Computed values

Task: estimate the PET-MAD-S 1.6+D3(BJ) (machine-learned potential) result for K₃CsFr₂Cl₆ (space group C2/m).
Answer: wavenumber of the lowest-lying optical phonon at the Brillouin zone centre (negative if imaginary) 39.09 cm⁻¹

Task: estimate the PET-OMAD-S (machine-learned potential) result for HgCdSTe (space group Cm).
Answer: wavenumber of the lowest-lying optical phonon at the Brillouin zone centre (negative if imaginary) 19.20 cm⁻¹

Task: estimate the PET-MAD-S 1.6 (machine-learned potential) result for IrPTe (space group P21/c).
Answer: wavenumber of the lowest-lying optical phonon at the Brillouin zone centre (negative if imaginary) 97.75 cm⁻¹

Task: estimate the r2SCAN+D3(BJ)-ATM result for V₂SrO₆ (space group C2/m).
Answer: wavenumber of the lowest-lying optical phonon at the Brillouin zone centre (negative if imaginary) 92.15 cm⁻¹, mean clamped-ion dielectric constant 4.643 and directionally averaged long-wavelength refractive index 2.155

Task: estimate the GGA-PBEsol result for GaHf₂Sb₃ (space group P4̄m2) (at a pressure of 6 GPa).
Answer: wavenumber of the lowest-lying optical phonon at the Brillouin zone centre (negative if imaginary) 85.34 cm⁻¹

Task: estimate the GGA-PBEsol result for Ga₄CuPt (space group P4/mmm).
Answer: wavenumber of the lowest-lying optical phonon at the Brillouin zone centre (negative if imaginary) 79.90 cm⁻¹, phonon-induced electrical resistivity parallel to the basal plane at 300 K 10.06 micro-ohm cm, phonon contribution to the c-axis resistivity at 300 K 10.87 micro-ohm cm, λ 0.508 and electron mean free path λ (300 K) 9.515 nm

Q: What does r²SCAN give for HgF₂ (space group Pnma) (uniaxial [100] strain of +1%)?
A: The wavenumber of the lowest-lying optical phonon at the Brillouin zone centre (negative if imaginary) is 38.84 cm⁻¹.

Q: What does DFT-LDA give for SnSrLa₂O₆ (space group R3̄)?
A: The wavenumber of the lowest-lying optical phonon at the Brillouin zone centre (negative if imaginary) is 117.2 cm⁻¹.

Q: What does GGA-PBEsol give for Si₃GeSn₂ (space group I4̄m2) ((001) plane strained biaxially by +1%)?
A: The wavenumber of the lowest-lying optical phonon at the Brillouin zone centre (negative if imaginary) is 62.25 cm⁻¹, the lattice thermal conductivity at 300 K, averaged over x, y and z is 42.25 W/m-K, the κL perpendicular to c at 300 K is 46.70 W/m-K and the lattice thermal conductivity (κxx + κyy + κzz)/3 at 300 K with one isotope per element is 51.72 W/m-K.

Q: What does HSE give for V₂W₂CN₃ (space group Cmmm)?
A: The wavenumber of the lowest-lying optical phonon at the Brillouin zone centre (negative if imaginary) is -246.6 cm⁻¹.

Task: estimate the r²SCAN result for Sn₈AuAgIr₂ (space group I4/mmm) (+6.75% shear, axes [001] and [100]).
Answer: wavenumber of the lowest-lying optical phonon at the Brillouin zone centre (negative if imaginary) 52.53 cm⁻¹

Q: What does r²SCAN give for PtAu5 (space group Cmmm) (-1.2% biaxial strain in the (100) plane)?
A: The wavenumber of the lowest-lying optical phonon at the Brillouin zone centre (negative if imaginary) is 67.85 cm⁻¹.

Q: What does EAM (force field) give for Au₇Ni (space group Fm3̄m)?
A: The wavenumber of the lowest-lying optical phonon at the Brillouin zone centre (negative if imaginary) is 41.75 cm⁻¹.

Q: What does GGA-PBEsol give for PbSnTeSe (space group P21/m) (+2.4% shear strain between [100] and [010])?
A: The wavenumber of the lowest-lying optical phonon at the Brillouin zone centre (negative if imaginary) is 29.15 cm⁻¹.

Q: What does GGA-PBEsol give for SnAuSb (space group F4̄3m)?
A: The wavenumber of the lowest-lying optical phonon at the Brillouin zone centre (negative if imaginary) is 93.11 cm⁻¹.

Q: What does PET-MAD-S 1.6 (machine-learned potential) give for SnCsH₂Br (space group Cm)?
A: The wavenumber of the lowest-lying optical phonon at the Brillouin zone centre (negative if imaginary) is 36.33 cm⁻¹.